We ran r²SCAN+U on Na2NiHfO4 (P2/c) (temperature: 300) and found that its relative weight of four-phonon processes in the scattering of heat-conducting phonons at room temperature (r2SCAN+U Boltzmann transport) is 5.0 % and its Λ$_{50}$ (r2SCAN+U phonon BTE, 300 K) is 39.0 nm. We ran r²SCAN+U on Mg4VO5 (I4/m) (temperature: 300) and found that its relative weight of four-phonon processes in the scattering of heat-conducting phonons at room temperature (r2SCAN+U Boltzmann transport) is 6.1 %, its Λ$_{50}$ (r2SCAN+U phonon BTE, 300 K) is 71.5 nm and its gain in phonon thermal conductivity at room temperature with a single isotope per element (r2SCAN with a Hubbard U) is 5.2 %. We ran r²SCAN+U on delafossite GaCuO$_{2}$ and found that its relative weight of four-phonon processes in the scattering of heat-conducting phonons at room temperature (r2SCAN+U Boltzmann transport) is 14.5 %.